First-principles data

r²SCAN+rVV10 run on CrIn2Te4 in #164 finished: atomic volume = 32.9 Å³ per atom
r²SCAN run on PuK2Si2O6 in #166 finished: energy offset ΔE to the next same-spin valence band = 0.36 eV
r²SCAN+D3(BJ) run on Ga5As2Sb3 in R3m (remark: doubtful: it includes the strain energy of another functional's geometry) finished: formation energy per atom = -0.26 eV atom⁻¹
r²SCAN+rVV10 and PBEsol+U run on AlInMnTe4 in #82 finished: frequency of the strongest IR mode = 314 cm^-1, intensity of the strongest IR band = 463 km/mol, infrared intensity sum = 1343 km/mol, maximum polar-mode LO frequency ωLO = 324 cm^-1
HSE06 run on NiCuRuW in #47 finished: incompressibility = 262 GPa
r²SCAN run on Pd14TiMg in #123 finished: DOS at the Fermi level = 0.91 per eV per atom
r²SCAN run on Al5Co2Sr in #71 finished: 44 component of the elastic stiffness tensor in Voigt notation = 39.4 GPa, 55 component of the elastic stiffness tensor in Voigt notation = 52.3 GPa, 66 component of the elastic stiffness tensor in Voigt notation = 73.5 GPa
r²SCAN+rVV10 shifted to the HSE06 gap run on H3O5Re in #2 finished: direct optical absorption onset E_onset at 1 μm⁻¹ = 5.63 eV, calculated onset–gap separation (E_onset − E_gap) = 0.04 eV, direct optical absorption onset E_onset at 10 μm⁻¹ = 5.75 eV, α_direct at λ = 589 nm = 0.00 per μm, ideal solar conversion efficiency of a 0.5 micron thick PV cell without phonon-assisted absorption = 0.0 %
v2-sregTM run on Ni4CaO8 in #166 finished: magnetic moment per atom = 0.15 μB per atom
r²SCAN run on SnRh6Ti5 in #71 finished: worst-axis ρ0λ = 77.0 ×10⁻¹⁶ Ω m²
r²SCAN run on Zn6PdSr in #123 finished: average net Bader charge per Sr atom = 1.37 e, average net Bader charge per Pd atom = -0.80 e, average net Bader charge per Zn atom = -0.09 e
HSE06 run on Hg5S2Te3 in #119 finished: calculated energy band gap = 0.00 eV